Simulation summary

Within r²SCAN+rVV10, InSr2O3Br (space group No. 129) is found to have a conduction-band density-of-states effective mass of 0.36 m_e, an effective conduction band density of states (300 K) of 5.5e+18 cm^-3, an energy separation between the two lowest conduction bands of 0.33 eV, a hole effective mass mp* of 0.87 m_e, a valence-band density-of-states effective mass of 2.2 m_e and a NV (300 K) of 8.3e+19 cm^-3.
Bi3LaS6 (space group No. 11) was studied in r²SCAN+rVV10, where its conduction-band density-of-states effective mass equals 1.6 m_e, its effective conduction band density of states (300 K) equals 4.9e+19 cm^-3, its energy separation between the two lowest conduction bands equals 0.26 eV, its hole effective mass mp* equals 1.3 m_e, its valence-band density-of-states effective mass equals 1.9 m_e and its NV (300 K) equals 6.7e+19 cm^-3.
Ti2Mg3O7 (space group No. 36) was studied in r2SCAN, where its conduction-band density-of-states effective mass equals 4.4 m_e, its effective conduction band density of states (300 K) equals 2.3e+20 cm^-3, its energy separation between the two lowest conduction bands equals 0.01 eV, its hole effective mass mp* equals 2.0 m_e, its valence-band density-of-states effective mass equals 3.5 m_e and its NV (300 K) equals 1.6e+20 cm^-3.
Within r²SCAN+rVV10, GeAs2Te4 (space group Pnma) is found to have a conduction-band density-of-states effective mass of 1.4 m_e, an effective conduction band density of states (300 K) of 4e+19 cm^-3, an energy separation between the two lowest conduction bands of 0.00 eV, a hole effective mass mp* of 0.57 m_e, a valence-band density-of-states effective mass of 1.1 m_e and a NV (300 K) of 2.9e+19 cm^-3.
C6H12N2O5 (space group No. 15) was studied in r²SCAN+rVV10, where its conduction-band density-of-states effective mass equals 4.3 m_e, its effective conduction band density of states (300 K) equals 2.2e+20 cm^-3, its energy separation between the two lowest conduction bands equals 0.00 eV, its hole effective mass mp* equals 8.3 m_e, its valence-band density-of-states effective mass equals 9.1 m_e and its NV (300 K) equals 6.9e+20 cm^-3.
InRb2Cs3Cl6 (space group No. 12) was studied in r²SCAN+rVV10, where its conduction-band density-of-states effective mass equals 1.6 m_e, its effective conduction band density of states (300 K) equals 5e+19 cm^-3, its energy separation between the two lowest conduction bands equals 0.58 eV, its hole effective mass mp* equals 4.3 m_e, its valence-band density-of-states effective mass equals 4.8 m_e and its NV (300 K) equals 2.6e+20 cm^-3.
scheelite-type strontium molybdate(VI) (space group No. 88) was studied in r2SCAN, where its conduction-band density-of-states effective mass equals 3.0 m_e, its effective conduction band density of states (300 K) equals 1.3e+20 cm^-3, its energy separation between the two lowest conduction bands equals 0.10 eV, its hole effective mass mp* equals 3.6 m_e, its valence-band density-of-states effective mass equals 6.6 m_e and its NV (300 K) equals 4.2e+20 cm^-3.
Within r²SCAN+rVV10, SnGa4Se7 (space group No. 7) is found to have a conduction-band density-of-states effective mass of 0.41 m_e, an effective conduction band density of states (300 K) of 6.6e+18 cm^-3, an energy separation between the two lowest conduction bands of 0.06 eV, a hole effective mass mp* of 1.9 m_e, a valence-band density-of-states effective mass of 2.6 m_e and a NV (300 K) of 1.1e+20 cm^-3.
Within r2SCAN, ZrK2H6 (space group No. 40) is found to have a conduction-band density-of-states effective mass of 4.2 m_e, an effective conduction band density of states (300 K) of 2.1e+20 cm^-3, an energy separation between the two lowest conduction bands of 0.00 eV, a hole effective mass mp* of 1.8 m_e, a valence-band density-of-states effective mass of 2.0 m_e and a NV (300 K) of 7.3e+19 cm^-3.
RaPb(SO4)2 (space group Pmc21) was studied in r2SCAN, where its conduction-band density-of-states effective mass equals 1.3 m_e, its effective conduction band density of states (300 K) equals 3.8e+19 cm^-3, its energy separation between the two lowest conduction bands equals 0.63 eV, its hole effective mass mp* equals 10 m_e, its valence-band density-of-states effective mass equals 16 m_e and its NV (300 K) equals 1.6e+21 cm^-3.
Within r2SCAN, KLiSO4 (potassium lithium sulphate) (space group No. 33) is found to have a conduction-band density-of-states effective mass of 0.61 m_e, an effective conduction band density of states (300 K) of 1.2e+19 cm^-3, an energy separation between the two lowest conduction bands of 1.37 eV, a hole effective mass mp* of 11 m_e, a valence-band density-of-states effective mass of 9.4 m_e and a NV (300 K) of 7.2e+20 cm^-3.
CsC6HO4Cl2·2H2O (space group No. 14) was studied in r²SCAN+rVV10, where its conduction-band density-of-states effective mass equals 7.2 m_e, its effective conduction band density of states (300 K) equals 4.9e+20 cm^-3, its energy separation between the two lowest conduction bands equals 0.00 eV, its hole effective mass mp* equals 21 m_e, its valence-band density-of-states effective mass equals 13 m_e and its NV (300 K) equals 1.1e+21 cm^-3.
NbNaKF6 (space group No. 15) was studied in r2SCAN, where its conduction-band density-of-states effective mass equals 26 m_e, its effective conduction band density of states (300 K) equals 3.4e+21 cm^-3, its energy distance to the next-lowest conduction band with the same spin orientation equals 0.00 eV, its energy separation to the opposite-spin conduction band minimum equals 0.44 eV, its hole effective mass mp* equals 47 m_e and its valence-band density-of-states effective mass equals 12 m_e.
Within r2SCAN, Gd2Si2O7 (gadolinium disilicate) (space group No. 12) is found to have a conduction-band density-of-states effective mass of 26 m_e, an effective conduction band density of states (300 K) of 3.2e+21 cm^-3, an energy distance to the next-lowest conduction band with the same spin orientation of 0.00 eV, a hole effective mass mp* of 3.2 m_e, a valence-band density-of-states effective mass of 4.2 m_e and a NV (300 K) of 2.1e+20 cm^-3.
Within r2SCAN, MgP2 (space group No. 33) is found to have a conduction-band density-of-states effective mass of 1.5 m_e, an effective conduction band density of states (300 K) of 4.5e+19 cm^-3, an energy separation between the two lowest conduction bands of 0.00 eV, a hole effective mass mp* of 1.1 m_e, a valence-band density-of-states effective mass of 1.6 m_e and a NV (300 K) of 4.9e+19 cm^-3.
C12H8N4O9 (space group No. 2) was studied in r²SCAN+rVV10, where its conduction-band density-of-states effective mass equals 7.1 m_e, its effective conduction band density of states (300 K) equals 4.8e+20 cm^-3, its energy separation between the two lowest conduction bands equals 0.01 eV, its valence-band density-of-states effective mass equals 14 m_e, its NV (300 K) equals 1.4e+21 cm^-3 and its splitting of the top two valence bands equals 0.06 eV.